HSE06 hybrid DFT run on RbLiHgF6 [No. 149], neutral fluorine interstitial, 27-atom supercell finished: density of states within about 0.4 eV of the Fermi level = 0.292 states/eV per atom
DFT-LDA run on Zn3Sn3Se5Te [No. 12] finished: density of states within about 0.4 eV of the Fermi level = 0.245 states/eV per atom
DFT (PBEsol) run on Ti3Ir4In [No. 123] finished: density of states within about 0.4 eV of the Fermi level = 0.646 states/eV per atom
r2SCAN meta-GGA run on B1 NbC, substitutional copper impurity at the niobium site, substituted fraction x = 1/16 finished: density of states within about 0.4 eV of the Fermi level = 0.391 states/eV per atom
r2SCAN+rVV10 run on Hf2ZrCo [No. 36] finished: density of states within about 0.4 eV of the Fermi level = 1.107 states/eV per atom, energy of mixing from Zr3Co and Hf3Co in the Cmcm structure = 5.111 meV/atom
rVV10 run on Hf4S2Se5Te [P3m1], neutral S vacancy (site 1 of 2), 48-atom cell finished: density of states within about 0.4 eV of the Fermi level = 0.279 states/eV per atom
DFT (PBEsol) run on Ta3B2 [No. 127], substitutional iron impurity at the tantalum site (12-fold site), substituted fraction x = 1/18 finished: density of states within about 0.4 eV of the Fermi level = 0.310 states/eV per atom, spin polarisation near the Fermi level = 9.09 %, net spin moment of the cell = 1.864 μB, largest spin moment on one atom = 1.770 μB
r2SCAN meta-GGA run on CrAu5 [No. 12], uniaxial strain ∥ [001]: -1% finished: density of states within about 0.4 eV of the Fermi level = 0.344 states/eV per atom, largest spin moment on one atom = 3.889 μB